First-principles data

[PET-OMAD, harmonic (on a structure that the potential relaxed and DFT didn't)] KInGeTe4 (I222), element: In: upper-to-lower edge frequency ratio of the lowest phonon band gap (machine-learning potential, 1 if no gap) = 1.06, vibrational zero-point energy calculated with a machine learning force field = 19.4 meV atom⁻¹, MLIP vibrational entropy S_vib at 298 K = 336.7 J/(mol K), constant-volume heat capacity CV at 298 K (MLIP, harmonic approximation) = 169.4 J/(mol K), In-projected average phonon frequency ⟨ω⟩ (ML potential) = 113 cm-1, one-dimensional root-mean-square displacement of indium at 298 K (MLIP) = 0.173 angstrom
[a learned potential, harmonic, on a structure that the potential relaxed and DFT didn't] Bi2O2S (P-3): upper-to-lower edge frequency ratio of the lowest phonon band gap (machine-learning potential, 1 if no gap) = 1.18, vibrational zero-point energy calculated with a machine learning force field = 39.5 meV atom⁻¹, MLIP vibrational entropy S_vib at 298 K = 166.5 J/(mol K)
[a learned potential, harmonic, on a structure that the potential relaxed and DFT didn't] Zn8Hf4La (No. 191), element: La: upper-to-lower edge frequency ratio of the lowest phonon band gap (machine-learning potential, 1 if no gap) = 1, vibrational zero-point energy calculated with a machine learning force field = 22.9 meV atom⁻¹, MLIP vibrational entropy S_vib at 298 K = 520 J/(mol K), La-projected average phonon frequency ⟨ω⟩ (ML potential) = 108 cm-1, one-dimensional root-mean-square displacement of lanthanum at 298 K (MLIP) = 0.090 angstrom
[a learned potential, harmonic, on a structure that the potential relaxed and DFT didn't] ZrY2H8 (No. 166): upper-to-lower edge frequency ratio of the lowest phonon band gap (machine-learning potential, 1 if no gap) = 1.26, vibrational zero-point energy calculated with a machine learning force field = 154.3 meV atom⁻¹, MLIP vibrational entropy S_vib at 298 K = 113 J/(mol K)
[a learned potential, harmonic, on a structure that the potential relaxed and DFT didn't] Ni2Rb2Cs5F11 (No. 107): upper-to-lower edge frequency ratio of the lowest phonon band gap (machine-learning potential, 1 if no gap) = 1.09, vibrational zero-point energy calculated with a machine learning force field = 32.2 meV atom⁻¹, MLIP vibrational entropy S_vib at 298 K = 704 J/(mol K)
[a learned potential, harmonic, on a structure that the potential relaxed and DFT didn't] GdNa3O3 (No. 47): upper-to-lower edge frequency ratio of the lowest phonon band gap (machine-learning potential, 1 if no gap) = 1, vibrational zero-point energy calculated with a machine learning force field = 48.5 meV atom⁻¹, MLIP vibrational entropy S_vib at 298 K = 166.6 J/(mol K)
[a learned potential, harmonic, on a structure that the potential relaxed and DFT didn't] RbKZrO3 (C2/m): upper-to-lower edge frequency ratio of the lowest phonon band gap (machine-learning potential, 1 if no gap) = 1, vibrational zero-point energy calculated with a machine learning force field = 51.2 meV atom⁻¹, MLIP vibrational entropy S_vib at 298 K = 150.0 J/(mol K)
[PET-MAD, harmonic, on a structure that the potential relaxed and DFT didn't] TaPbO4 (No. 15): upper-to-lower edge frequency ratio of the lowest phonon band gap (machine-learning potential, 1 if no gap) = 1.03, vibrational zero-point energy calculated with a machine learning force field = 60.9 meV atom⁻¹, MLIP vibrational entropy S_vib at 298 K = 139.2 J/(mol K)
[PET-MAD, harmonic (on a structure that the potential relaxed and DFT didn't)] ordered Cs0.2Rb0.8F (No. 12): upper-to-lower edge frequency ratio of the lowest phonon band gap (machine-learning potential, 1 if no gap) = 1.14, vibrational zero-point energy calculated with a machine learning force field = 23.6 meV atom⁻¹, MLIP vibrational entropy S_vib at 298 K = 82.4 J/(mol K), constant-volume heat capacity CV at 298 K (MLIP, harmonic approximation) = 48.0 J/(mol K)
[a learned potential, harmonic, on a structure that the potential relaxed and DFT didn't] Bi2RuHf6 (No. 189), element: Ru, at: L: upper-to-lower edge frequency ratio of the lowest phonon band gap (machine-learning potential, 1 if no gap) = 1.08, vibrational zero-point energy calculated with a machine learning force field = 20.5 meV atom⁻¹, MLIP vibrational entropy S_vib at 298 K = 386.1 J/(mol K), lowest phonon at L (negative if imaginary) by a learned potential = 39 cm⁻¹, Ru-projected average phonon frequency ⟨ω⟩ (ML potential) = 137 cm-1, one-dimensional root-mean-square displacement of ruthenium at 298 K (MLIP) = 0.094 angstrom
[PET-OMat, harmonic (on a structure that the potential relaxed and DFT didn't)] CdCeF6 (No. 11): upper-to-lower edge frequency ratio of the lowest phonon band gap (machine-learning potential, 1 if no gap) = 1, vibrational zero-point energy calculated with a machine learning force field = 40.0 meV atom⁻¹, MLIP vibrational entropy S_vib at 298 K = 236.0 J/(mol K), constant-volume heat capacity CV at 298 K (MLIP, harmonic approximation) = 179.2 J/(mol K)
[a learned potential, harmonic, on a structure that the potential relaxed and DFT didn't] NbInMg2O6 (No. 146): upper-to-lower edge frequency ratio of the lowest phonon band gap (machine-learning potential, 1 if no gap) = 1.08, vibrational zero-point energy calculated with a machine learning force field = 70.8 meV atom⁻¹, MLIP vibrational entropy S_vib at 298 K = 168 J/(mol K)
[a learned potential, harmonic, on a structure that the potential relaxed and DFT didn't] BeCoB (No. 43): upper-to-lower edge frequency ratio of the lowest phonon band gap (machine-learning potential, 1 if no gap) = 1.05, vibrational zero-point energy calculated with a machine learning force field = 77.7 meV atom⁻¹, MLIP vibrational entropy S_vib at 298 K = 40.8 J/(mol K)
[a learned potential, harmonic, on a structure that the potential relaxed and DFT didn't] ZrSeO3F2 (No. 62): upper-to-lower edge frequency ratio of the lowest phonon band gap (machine-learning potential, 1 if no gap) = 1.26, vibrational zero-point energy calculated with a machine learning force field = 66.4 meV atom⁻¹, MLIP vibrational entropy S_vib at 298 K = 152.6 J/(mol K)
[a learned potential, harmonic, on a structure that the potential relaxed and DFT didn't] Re2Bi4O13 (No. 2): upper-to-lower edge frequency ratio of the lowest phonon band gap (machine-learning potential, 1 if no gap) = 1.11, vibrational zero-point energy calculated with a machine learning force field = 62.0 meV atom⁻¹, MLIP vibrational entropy S_vib at 298 K = 517 J/(mol K)
[PET-MAD, harmonic (on a structure that the potential relaxed and DFT didn't)] AuICl2 (No. 152): upper-to-lower edge frequency ratio of the lowest phonon band gap (machine-learning potential, 1 if no gap) = 1.07, vibrational zero-point energy calculated with a machine learning force field = 24.1 meV atom⁻¹, MLIP vibrational entropy S_vib at 298 K = 190.4 J/(mol K), constant-volume heat capacity CV at 298 K (MLIP, harmonic approximation) = 94.8 J/(mol K)
[PET-MAD, harmonic, on a structure that the potential relaxed and DFT didn't] Ta4Ba2Se5S3 (No. 8): upper-to-lower edge frequency ratio of the lowest phonon band gap (machine-learning potential, 1 if no gap) = 1.15, vibrational zero-point energy calculated with a machine learning force field = 32.5 meV atom⁻¹, MLIP vibrational entropy S_vib at 298 K = 472 J/(mol K)
[PET-MAD, harmonic (on a structure that the potential relaxed and DFT didn't)] Ta3CaH6 (No. 115), element: H: upper-to-lower edge frequency ratio of the lowest phonon band gap (machine-learning potential, 1 if no gap) = 3.61, vibrational zero-point energy calculated with a machine learning force field = 151.5 meV atom⁻¹, MLIP vibrational entropy S_vib at 298 K = 152 J/(mol K), constant-volume heat capacity CV at 298 K (MLIP, harmonic approximation) = 109 J/(mol K), H-projected average phonon frequency ⟨ω⟩ (ML potential) = 1259 cm-1
[a learned potential, harmonic, on a structure that the potential relaxed and DFT didn't] InPd2Sc (No. 225): upper-to-lower edge frequency ratio of the lowest phonon band gap (machine-learning potential, 1 if no gap) = 1.29, vibrational zero-point energy calculated with a machine learning force field = 25.1 meV atom⁻¹, MLIP vibrational entropy S_vib at 298 K = 154.8 J/(mol K)
[PET-OMat, harmonic (on a structure that the potential relaxed and DFT didn't)] AlMnSr2AsO3 (No. 129): upper-to-lower edge frequency ratio of the lowest phonon band gap (machine-learning potential, 1 if no gap) = 1.03, vibrational zero-point energy calculated with a machine learning force field = 51.8 meV atom⁻¹, MLIP vibrational entropy S_vib at 298 K = 193.6 J/(mol K), constant-volume heat capacity CV at 298 K (MLIP, harmonic approximation) = 168.0 J/(mol K)
[a learned potential, harmonic, on a structure that the potential relaxed and DFT didn't] NbLiH6Si2O10 (No. 1): upper-to-lower edge frequency ratio of the lowest phonon band gap (machine-learning potential, 1 if no gap) = 1.01, vibrational zero-point energy calculated with a machine learning force field = 155.4 meV atom⁻¹, MLIP vibrational entropy S_vib at 298 K = 280 J/(mol K)
[PET-MAD, harmonic (on a structure that the potential relaxed and DFT didn't)] As2PoTe2 (C2/m): upper-to-lower edge frequency ratio of the lowest phonon band gap (machine-learning potential, 1 if no gap) = 1, vibrational zero-point energy calculated with a machine learning force field = 18.7 meV atom⁻¹, MLIP vibrational entropy S_vib at 298 K = 236.0 J/(mol K), constant-volume heat capacity CV at 298 K (MLIP, harmonic approximation) = 121.5 J/(mol K)
[a learned potential, harmonic, on a structure that the potential relaxed and DFT didn't] Al2LiNa5F12 (No. 146): upper-to-lower edge frequency ratio of the lowest phonon band gap (machine-learning potential, 1 if no gap) = 1.17, vibrational zero-point energy calculated with a machine learning force field = 55.4 meV atom⁻¹, MLIP vibrational entropy S_vib at 298 K = 460 J/(mol K)
[a learned potential, harmonic, on a structure that the potential relaxed and DFT didn't] ZnLi2O2 (No. 43): upper-to-lower edge frequency ratio of the lowest phonon band gap (machine-learning potential, 1 if no gap) = 1.12, vibrational zero-point energy calculated with a machine learning force field = 72.7 meV atom⁻¹, MLIP vibrational entropy S_vib at 298 K = 80.5 J/(mol K)